| Compound | Symmetry | Functional | Result |
|---|---|---|---|
| Ni₂NdSi₂ | I4/mmm, no. 139 | r²SCAN | nearest neighbours (Ni–Si) 2.31 Å; nearest neighbours (Nd–Si) 3.12 Å |
| Rb₂XeF₈ | Imm2, no. 44 | r²SCAN | electrons per atom (filled shells, Rb 4p) 6.0; band centre from the valence band top (filled shells, Rb 4p) -7.13 eV; electrons per atom (filled shells, Xe 5p) 2.2; band centre from the valence band top (filled shells, Xe 5p) -6.78 eV; electrons per atom (filled shells, F 2p) 5.5; band centre from the valence band top (filled shells, F 2p) -1.99 eV |